Computed values

HfSSe [No. 11] was studied in optB88-vdW, where its volume of the unit cell equals 145.3 Å³ and its number of formula units Z equals 2.
B2 MgY [Pm-3m] was studied in HSE12+SOC, where its volume of the unit cell (Z = 1) equals 55.46 Å³.
Within GGA-PBEsol, Mn2PtIn3 [P4/mmm] is found to have a volume of the unit cell of 100.6 Å³, a number of formula units Z of 1 and a volume per atom of 16.77 Å³.
Ag8Mg15HgGa8Te32 [No. 82] was studied in HSEsol, where its volume of the unit cell (128 atoms) equals 4024 Å³.
LaIn3 [No. 221] was studied in GGA-PBEsol, where its volume of the unit cell (Z = 1) equals 104.2 Å³.
α-PbO2-type SnO2 [No. 60] was studied in GGA-PBEsol, where its volume of the unit cell equals 143.6 Å³ and its number of atoms in the cell equals 12.
ordered InSb0.75As0.25 [No. 215] was studied in r²SCAN+rVV10, where its volume of the unit cell (8 atoms) equals 263.8 Å³.
Within r²SCAN+rVV10, C14H11Br2N3O2 [No. 2] is found to have a volume of the unit cell of 735.4 Å³ and a number of atoms in the cell of 64.
Within GGA-PBEsol, FeCoPt2 [No. 123] is found to have a volume of the unit cell of 52.67 Å³, a number of formula units Z of 1 and a volume per atom of 13.17 Å³.
TiFe3CoAu [No. 160] was studied in MACE-MPA-0 (machine-learned potential), where its volume of the unit cell (hexagonal axes) equals 237.6 Å³, its number of atoms in the cell equals 18 and its volume per atom equals 13.20 Å³.
Within SCAN+rVV10, Ga2AlN2P [No. 44] is found to have a volume of the unit cell (12 atoms) of 163.7 Å³.
LaAsS2 [Cm] was studied in GGA-PBEsol, where its volume of the unit cell equals 466.2 Å³ and its number of formula units Z equals 4.
In4Bi3Se [I-42m] was studied in GGA-PBEsol, where its volume of the unit cell equals 588.8 Å³, its number of formula units Z equals 2 and its volume per atom equals 36.80 Å³.
Within HSEsol, MgCdTe2 [No. 122] is found to have a volume of the unit cell of 537.1 Å³ and a number of formula units Z of 4.
BiSbTe3 [No. 12] was studied in PBE+D3(BJ), where its volume of the unit cell (Z = 4) equals 634.7 Å³ and its volume per atom equals 31.74 Å³.
MnFe3Co2Pd4 [No. 25] was studied in PET-OMat-S (machine-learned potential), where its volume of the unit cell equals 126.5 Å³ and its number of atoms in the cell equals 10.
Rb2MnTe2 [No. 72] was studied in MACE-MPA-0 (machine-learned potential), where its volume of the unit cell (20 atoms) equals 820.7 Å³.
Li2InAlSe2S2 [No. 5] was studied in r²SCAN+D3(BJ), where its volume of the unit cell equals 358.9 Å³ and its number of atoms in the cell equals 16.
Within r2SCAN meta-GGA, Ti6BePb2 [P-62m] is found to have a volume of the unit cell (9 atoms) of 163.1 Å³.
Ba2SrO3 [No. 164] was studied in GGA-PBEsol, where its volume of the unit cell (6 atoms) equals 116.2 Å³ and its volume per atom equals 19.37 Å³.
Within PET-OMat-S (machine-learned potential), LaB6 [No. 221] is found to have a volume of the unit cell (Z = 1) of 71.72 Å³ and a volume per atom of 10.25 Å³.
CaSbAsO6 [P312] was studied in SevenNet-0 (machine-learned potential), where its volume of the unit cell equals 116.6 Å³ and its number of formula units Z equals 1.
Within rSCAN, AsGa3N4 [No. 156] is found to have a volume of the unit cell of 99.87 Å³ and a number of formula units Z of 1.
Within DFT-LDA, TiAl3 [No. 69] is found to have a volume of the unit cell (Z = 4) of 242.3 Å³ and a volume per atom of 15.14 Å³.
NbNi [No. 51] was studied in r2SCAN meta-GGA, where its volume of the unit cell (4 atoms) equals 56.24 Å³ and its volume per atom equals 14.06 Å³.
PbPoS3 [Pnma] was studied in r2SCAN meta-GGA, where its volume of the unit cell (20 atoms) equals 534.2 Å³.
LiAu2Al [No. 225] was studied in r2SCAN meta-GGA, where its volume of the unit cell equals 242.6 Å³ and its number of formula units Z equals 4.
La2ScGaO6 [No. 123] was studied in MACE-MPA-0 (machine-learned potential), where its volume of the unit cell equals 127.3 Å³ and its number of formula units Z equals 1.
WNbCo4 [No. 216] was studied in MACE-MPA-0 (machine-learned potential), where its volume of the unit cell (Z = 4) equals 296.8 Å³ and its volume per atom equals 12.37 Å³.
weberite-type Y3TaO7 [No. 20] was studied in GGA-PBEsol, where its volume of the unit cell (44 atoms) equals 576.5 Å³.
Within PET-OMat-S (machine-learned potential), Ba2Ge2AsP3 [No. 5] is found to have a volume of the unit cell of 434.9 Å³ and a number of formula units Z of 2.
NbV2P [No. 63] was studied in PET-MAD-S 1.6 (machine-learned potential), where its volume of the unit cell (16 atoms) equals 224.9 Å³.